First-principles data

crystal  symmetry  functional  result  experimental value
Cs₃AuO  P6₃/mmc  r²SCAN+rVV10 shifted to the HSE06 gap  real part of the refractive index at 589 nm with the electric field perpendicular to c 2.26; n (E ∥ c, λ = 589 nm) 2.42  -
V4O5F7  P1  r²SCAN+U shifted to the HSE06 gap  n (λ = 589 nm, E at 53° to c) 1.96; 589 nm refractive index along an indicatrix axis inclined at 36° to a 2.04; refractive index at 589 nm in a direction 39° from the b axis 2.27  -
RbScW₂O₈  P3̄m1  r²SCAN shifted to the HSE06 gap  real part of the refractive index at 589 nm with the electric field perpendicular to c 1.78; n (E ∥ c, λ = 589 nm) 1.82  -
Ge₂OF₂  C2/m  r²SCAN+rVV10 shifted to the HSE06 gap  589 nm refractive index along an indicatrix axis inclined at 22° to a 1.92; refractive index along the b axis at 589 nm 1.96; n (λ = 589 nm, E at 32° to c) 2.03  -
Cs2PbNpS4  P2/m  r²SCAN+rVV10 shifted to the HSE06 gap  refractive index at 589 nm approximately along c* 2.36; 589 nm refractive index along an indicatrix axis inclined at 3° to a 2.67; refractive index along the b axis at 589 nm 2.71  -
Cs₃KCu₂F₉  P3̄m1  r²SCAN shifted to the HSE06 gap  real part of the refractive index at 589 nm with the electric field perpendicular to c 1.68; n (E ∥ c, λ = 589 nm) 1.70  -
KCrUO₆  P2₁/c  r²SCAN+U shifted to the HSE06 gap  refractive index at 589 nm approximately along c* 1.96; refractive index along the b axis at 589 nm 2.00; 589 nm refractive index along an indicatrix axis inclined at 5° to a 2.06  -
Ba₃La₂MoO₉  P3̄m1  r²SCAN shifted to the HSE06 gap  real part of the refractive index at 589 nm with the electric field perpendicular to c 2.15; n (E ∥ c, λ = 589 nm) 2.17  -
CsAgTeS₃  P2₁/c  r²SCAN+rVV10 shifted to the HSE06 gap  RI (589 nm, ⊥ bc plane) 2.27; n (E ∥ c, λ = 589 nm) 2.60; refractive index along the b axis at 589 nm 2.62  -
RbRh5S8  C2/m  r²SCAN shifted to the HSE06 gap  n (λ = 589 nm, E at 27° to c) 4.30; 589 nm refractive index along an indicatrix axis inclined at 43° to a 4.67; refractive index along the b axis at 589 nm 5.51  -
XeF₂  I4/mmm  r²SCAN+rVV10 shifted to the HSE06 gap  real part of the refractive index at 589 nm with the electric field perpendicular to c 1.51; n (E ∥ c, λ = 589 nm) 2.16  -
KFeAlH6  P312  r²SCAN shifted to the HSE06 gap  real part of the refractive index at 589 nm with the electric field perpendicular to c 1.95; n (E ∥ c, λ = 589 nm) 1.78  -
Ba3Rh(CN)3  P63/m  r²SCAN shifted to the HSE06 gap  real part of the refractive index at 589 nm with the electric field perpendicular to c 4.54; n (E ∥ c, λ = 589 nm) 3.00  -
SnBSe₃  P1  r²SCAN+rVV10 shifted to the HSE06 gap  n (λ = 589 nm, E at 42° to c) 3.29; 589 nm refractive index along an indicatrix axis inclined at 6° to a 3.72; refractive index at 589 nm in a direction 21° from the b axis 3.55  -
Li₄HfIrO₆  C2  r²SCAN shifted to the HSE06 gap  refractive index at 589 nm in a direction 10° from the b axis 2.07; n (λ = 589 nm, E at 51° to c) 2.16; 589 nm refractive index along an indicatrix axis inclined at 34° to a 2.29  -
NaGa(SO₄)₂  C2/m  r²SCAN shifted to the HSE06 gap  589 nm refractive index along an indicatrix axis inclined at 19° to a 1.61; refractive index along the b axis at 589 nm 1.61; n (λ = 589 nm, E at 17° to c) 1.63  -
Rb2Li2ThTe4  C2/m  r²SCAN+rVV10 shifted to the HSE06 gap  n (λ = 589 nm, E at 32° to c) 2.64; 589 nm refractive index along an indicatrix axis inclined at 12° to a 2.67; refractive index along the b axis at 589 nm 2.77  -
Bi(TeO₃)I  P2₁/c  r²SCAN shifted to the HSE06 gap+SOC  589 nm refractive index along an indicatrix axis inclined at 29° to a 2.44; refractive index along the b axis at 589 nm 2.50; n (λ = 589 nm, E at 43° to c) 2.78  -
Ca₂NiTa₂O₈  C2/c  r²SCAN+U shifted to the HSE06 gap  589 nm refractive index along an indicatrix axis inclined at 18° to a 2.03; refractive index along the b axis at 589 nm 2.06; n (λ = 589 nm, E at 20° to c) 2.07  -
NaTlCaCl₄  Imma  r²SCAN+rVV10 shifted to the HSE06 gap  a-axis refractive index at 589 nm 1.79; refractive index along the b axis at 589 nm 1.77; n (E ∥ c, λ = 589 nm) 1.78  -
NaNpO(PO₄)  C2/c  r²SCAN shifted to the HSE06 gap  refractive index n for 589 nm light polarised nearly normal to the b–c plane 1.68; refractive index along the b axis at 589 nm 1.71; n (λ = 589 nm, E at 3° to c) 1.93  -
BaSb₂P  C2/m  r²SCAN+rVV10 shifted to the HSE06 gap  589 nm refractive index along an indicatrix axis inclined at 39° to a 3.61; refractive index along the b axis at 589 nm 4.31; n (λ = 589 nm, E at 15° to c) 4.38  -
FrPaF₆  R3̄  r²SCAN shifted to the HSE06 gap  real part of the refractive index at 589 nm with the electric field perpendicular to c 1.52; n (E ∥ c, λ = 589 nm) 1.54  -
LaNpN₃  Imma  r²SCAN shifted to the HSE06 gap  a-axis refractive index at 589 nm 3.67; refractive index along the b axis at 589 nm 3.69; n (E ∥ c, λ = 589 nm) 3.77  -
Mg₂InWO₆  P1  r²SCAN+U shifted to the HSE06 gap  refractive index at 589 nm in a direction 23° from the b axis 2.03; n (λ = 589 nm, E at 46° to c) 2.12; 589 nm refractive index along an indicatrix axis inclined at 34° to a 2.23  -
LiTlHgTe₂  C2/m  r²SCAN+rVV10 shifted to the HSE06 gap  refractive index n for 589 nm light polarised nearly normal to the b–c plane 3.46; n (λ = 589 nm, E at 4° to c) 3.96; refractive index along the b axis at 589 nm 4.50  -
chalcopyrite MgSnP₂  -  r²SCAN shifted to the HSE06 gap  real part of the refractive index at 589 nm with the electric field perpendicular to c 3.24; n (E ∥ c, λ = 589 nm) 3.36  -
Y2O2(CO3)  C2/c  r²SCAN shifted to the HSE06 gap  589 nm refractive index along an indicatrix axis inclined at 3° to a 1.84; refractive index along the b axis at 589 nm 1.84; refractive index at 589 nm approximately along c* 1.88  -
SrFeO₃  C2/m  r²SCAN+U shifted to the HSE06 gap  589 nm refractive index along an indicatrix axis inclined at 34° to a 1.92; refractive index n for 589 nm light polarised nearly perpendicular to (010) 1.95; n (λ = 589 nm, E at 17° to c) 2.02  -
MgAl4O7  C2/c  r²SCAN shifted to the HSE06 gap  589 nm refractive index along an indicatrix axis inclined at 12° to a 1.61; refractive index along the b axis at 589 nm 1.61; n (λ = 589 nm, E at 28° to c) 1.63  MgAl4O7 (spinel, Fd-3m): refractive index = 1.724 (at 589 nm, synthetic, alumina-rich)
Ba2BiUS6  C2/m  r²SCAN+rVV10 shifted to the HSE06 gap  refractive index along the b axis at 589 nm 2.93; refractive index n for 589 nm light polarised nearly normal to the b–c plane 2.93; n (λ = 589 nm, E at 5° to c) 2.96  -
Tl₂TbDyS₄  P2/m  r²SCAN+rVV10 shifted to the HSE06 gap  refractive index along the b axis at 589 nm 2.73; a-axis refractive index at 589 nm 2.73; refractive index along c* at a wavelength of 589 nm 2.82  -